compound, symmetry, theory, Rh 4d electron count per atom (filled states), EF-referenced center of mass of the occupied Rh 4d partial DOS [eV], Al 3p electron count per atom (filled states), EF-referenced center of mass of the occupied Al 3p partial DOS [eV]
CaRh2Al9, P6/mmm, r2SCAN, 8.5, -4.03, 2.2, -3.70